We ran r2SCAN on tetragonal YHfRh₂ in P4/mmm and found that its distance between the nearest hafnium and rhodium atoms is 2.78 Å and its distance between the nearest yttrium and rhodium atoms is 3.03 Å.
When orthorhombic Ba₄Mn₂PtO₁₀ in Cmce is calculated with r²SCAN+U, the distance between the nearest manganese and oxygen atoms is 1.80 Å, the distance between the nearest platinum and oxygen atoms is 2.01 Å and the distance between the nearest barium and oxygen atoms is 2.64 Å.
When tetragonal DyCr₄Al₈ in I4/mmm is calculated with r2SCAN, the smallest chromium–chromium separation d_min is 2.59 Å, the distance between the nearest chromium and aluminum atoms is 2.61 Å, the smallest aluminum–aluminum separation d_min is 2.73 Å and the distance between the nearest dysprosium and aluminum atoms is 3.14 Å.
We ran r²SCAN+U on Li2CuBr4 in C2/m and found that its distance between the nearest copper and bromine atoms is 2.45 Å and its distance between the nearest lithium and bromine atoms is 2.65 Å.
When tetragonal La₅Ga₂As in I4/mcm is calculated with r2SCAN, the smallest gallium–gallium separation d_min is 3.02 Å, the distance between the nearest lanthanum and gallium atoms is 3.14 Å and the distance between the nearest lanthanum and arsenic atoms is 3.24 Å.
We ran r2SCAN on rhombohedral Rb₂Np₃RuO₁₂ in R3̄m and found that its distance between the nearest ruthenium and oxygen atoms is 1.96 Å, its distance between the nearest neptunium and oxygen atoms is 1.99 Å and its distance between the nearest rubidium and oxygen atoms is 3.33 Å.
When CaBiO2Br in P21/m is calculated with r2SCAN, the distance between the nearest bismuth and oxygen atoms is 2.09 Å, the distance between the nearest calcium and oxygen atoms is 2.30 Å and the distance between the nearest calcium and bromine atoms is 3.00 Å.
We ran r²SCAN+U on ZnMn(SeO4)2 in I-4m2 and found that its distance between the nearest selenium and oxygen atoms is 1.65 Å, its distance between the nearest zinc and oxygen atoms is 2.20 Å and its distance between the nearest manganese and oxygen atoms is 2.21 Å.
When orthorhombic Ba₂PrInSe₅ in Cmc2₁ is calculated with r²SCAN+rVV10, the distance between the nearest indium and selenium atoms is 2.53 Å, the distance between the nearest praseodymium and selenium atoms is 2.86 Å and the distance between the nearest barium and selenium atoms is 3.28 Å.
When Ba2NbO(PO4)2F in P21 is calculated with r2SCAN, the distance between the nearest phosphorus and oxygen atoms is 1.51 Å, the distance between the nearest niobium and oxygen atoms is 1.76 Å, the distance between the nearest niobium and fluorine atoms is 2.12 Å and the distance between the nearest barium and oxygen atoms is 2.64 Å.
We ran r2SCAN on tetragonal Li₂Cu₂TiS₄ in I4̄2m and found that its distance between the nearest titanium and sulfur atoms is 2.26 Å, its distance between the nearest copper and sulfur atoms is 2.34 Å and its distance between the nearest lithium and sulfur atoms is 2.43 Å.
When monoclinic K₃NdSm₂O₆ in C2/m is calculated with r2SCAN, the distance between the nearest samarium and oxygen atoms is 2.37 Å, the distance between the nearest neodymium and oxygen atoms is 2.41 Å and the distance between the nearest potassium and oxygen atoms is 2.80 Å.
We ran r2SCAN on tetragonal Ni₈Ru in I4/mmm and found that its smallest nickel–nickel separation d_min is 2.46 Å and its distance between the nearest nickel and ruthenium atoms is 2.51 Å.
When RbPtP in P-6m2 is calculated with r²SCAN+rVV10, the distance between the nearest platinum and phosphorus atoms is 2.29 Å and the distance between the nearest rubidium and platinum atoms is 3.59 Å.
When orthorhombic Ag₂SbS₃ in Immm is calculated with r2SCAN, the distance between the nearest silver and sulfur atoms is 2.65 Å and the distance between the nearest antimony and sulfur atoms is 2.65 Å.
We ran r2SCAN on orthorhombic Hf₂Co₃Si₄ in Pbcn and found that its distance between the nearest cobalt and silicon atoms is 2.28 Å and its distance between the nearest hafnium and cobalt atoms is 2.66 Å.
We ran r²SCAN+rVV10 on C23H15BrO in P21 and found that its distance between the nearest carbon and hydrogen atoms is 1.08 Å, its distance between the nearest carbon and oxygen atoms is 1.35 Å, its smallest carbon–carbon separation d_min is 1.36 Å and its distance between the nearest carbon and bromine atoms is 1.91 Å.
When monoclinic Sr₆AgZn₂ in C2/m is calculated with r2SCAN, the smallest zinc–zinc separation d_min is 2.39 Å, the distance between the nearest silver and zinc atoms is 2.87 Å, the distance between the nearest strontium and zinc atoms is 3.21 Å and the distance between the nearest strontium and silver atoms is 3.33 Å.
We ran r2SCAN on cubic YScW₄ in F4̄3m and found that its smallest tungsten–tungsten separation d_min is 2.73 Å, its distance between the nearest scandium and tungsten atoms is 3.20 Å and its distance between the nearest yttrium and tungsten atoms is 3.20 Å.
We ran r²SCAN+rVV10 on La3Bi2Te in Immm and found that its distance between the nearest lanthanum and bismuth atoms is 3.27 Å and its distance between the nearest lanthanum and tellurium atoms is 3.29 Å.
When triclinic HgGeF₃ in P1̄ is calculated with r²SCAN+rVV10, the distance between the nearest germanium and fluorine atoms is 1.74 Å, the distance between the nearest mercury and germanium atoms is 2.49 Å and the smallest mercury–mercury separation d_min is 2.90 Å.
We ran r2SCAN on orthorhombic SrC₈ in Fddd and found that its smallest carbon–carbon separation d_min is 1.43 Å and its distance between the nearest strontium and carbon atoms is 2.79 Å.
We ran r2SCAN on orthorhombic Pd₈In₂S in Immm and found that its distance between the nearest palladium and sulfur atoms is 2.29 Å, its distance between the nearest palladium and indium atoms is 2.77 Å and its smallest palladium–palladium separation d_min is 2.77 Å.
When monoclinic Cs₂Pa₃O₈ in C2/m is calculated with r2SCAN, the distance between the nearest protactinium and oxygen atoms is 2.17 Å and the distance between the nearest cesium and oxygen atoms is 2.98 Å.